First-principles data

Compound & Symmetry & Case & Theory & Electronic density of states near the Fermi level (within about 0.4 eV) [states/eV per atom] \\
\hline
Ti$_{3}$SnC & C2/m, no. 12 & substitutional W on the Ti site (WTi) (site 2 of 2), 1 of 18 replaced & optB88-vdW & 0.932 \\